{"formula": "monoclinic InSnSb", "sg": "No. 8", "case": "recoil-free γ-ray resonance absorption by antimony-121", "xc": "r2SCAN+rVV10", "average isomer shift relative to InSb [mm/s]": -1.74}
{"formula": "monoclinic Ba3Cd2Sb4", "sg": "No. 12", "case": "recoil-free γ-ray resonance absorption by antimony-121", "xc": "r2SCAN+rVV10", "average isomer shift relative to InSb [mm/s]": 0.43}
{"formula": "monoclinic Sc5HfSb6", "sg": "No. 12", "case": "recoil-free γ-ray resonance absorption by antimony-121", "xc": "r2SCAN+rVV10", "average isomer shift relative to InSb [mm/s]": 1.45}
{"formula": "triclinic C4H10Sb", "sg": "No. 2", "case": "recoil-free γ-ray resonance absorption by antimony-121", "xc": "r2SCAN+rVV10", "average isomer shift relative to InSb [mm/s]": -0.70}
{"formula": "Sr2TiPd3Sb4", "sg": "P-4m2", "case": "121Sb Mössbauer spectrum", "xc": "r2SCAN", "average isomer shift relative to InSb [mm/s]": 0.56}
{"formula": "monoclinic La2YSb3", "sg": "No. 12", "case": "recoil-free γ-ray resonance absorption by antimony-121", "xc": "r2SCAN+rVV10", "average isomer shift relative to InSb [mm/s]": 1.17}